{"compound": "SrGe2Te3", "space_group": "P-3m1", "method": "DFT-r2SCAN", "unit cell volume (Z = 1) [Å³]": 182.5, "volume per atom [Å³]": 30.42}
{"compound": "Nb4S3Se5", "space_group": "P3m1", "method": "GFN1-xTB (tight binding)", "conventional cell volume [Å³]": 202.5, "number of atoms in the cell": 12, "volume per atom [Å³]": 16.88}
{"compound": "MgSc4Zr", "space_group": "P4/mmm", "method": "DFT-r2SCAN", "unit-cell volume (Z = 1) [Å³]": 144.5}
{"compound": "Ba4CaTe5", "space_group": "R-3m", "method": "DFT-r2SCAN", "conventional cell volume (hexagonal axes) [Å³]": 1247, "number of formula units Z": 3, "volume per atom [Å³]": 41.58}
{"compound": "RhNbF8", "space_group": "R-3m", "method": "r2SCAN+rVV10", "volume of the unit cell (hexagonal axes) [Å³]": 352.2, "number of formula units Z": 3}
{"compound": "Ta2Ir3Al3", "space_group": "P-4m2", "method": "PET-OMat-S (machine-learned potential)", "volume of the conventional unit cell [Å³]": 123.6, "number of atoms in the cell": 8, "volume per atom [Å³]": 15.45}
{"compound": "Ru8SiGe7", "space_group": "R3", "method": "DFT-HSE06", "conventional cell volume (hexagonal axes) [Å³]": 667.5, "number of formula units Z": 3}
{"compound": "SrCd2I6", "space_group": "P-3m1", "method": "HSE06+D3", "unit-cell volume (Z = 1) [Å³]": 330.8}
{"compound": "Bi2MgI2", "space_group": "R-3m", "method": "r2SCAN+rVV10", "unit cell volume (hexagonal axes) [Å³]": 1626, "number of atoms in the cell": 45, "volume per atom [Å³]": 36.14}
{"compound": "Co7Ir", "space_group": "I4/mmm", "method": "DFT-r2SCAN", "unit-cell volume (Z = 2) [Å³]": 184.7}
{"compound": "orthorhombic barium germanate", "method": "DFT-r2SCAN", "unit cell volume [Å³]": 341.4, "number of formula units Z": 4, "volume per atom [Å³]": 17.07}
{"compound": "IrPtGe2", "space_group": "Pmc21", "method": "MACE-MPA-0 (machine-learned potential)", "cell volume V (Z = 2) [Å³]": 130.4, "volume per atom [Å³]": 16.30}
{"compound": "Pb2BiPS6", "space_group": "C2/m", "method": "PET-OMat-S (machine-learned potential)", "volume of the unit cell [Å³]": 472.7, "number of atoms in the cell": 20}
{"compound": "MgPtNiIn", "space_group": "F-43m", "method": "rSCAN", "volume of the conventional unit cell (16 atoms) [Å³]": 250.0}
{"compound": "MnPdGa2", "space_group": "P4/mmm", "method": "DFT-PBEsol", "remark": "not the ground state", "cell volume [Å³]": 53.88, "number of formula units Z": 1}
{"compound": "Ag2ZnGeSe4", "space_group": "I-4", "method": "MS0", "unit cell volume [Å³]": 397.1, "number of formula units Z": 2}